When WRe₂S₅Te in P3m1 is calculated with HSE06+D3(BJ), the volume of the unit cell is 157.0 Å³ and the number of formula units Z is 1.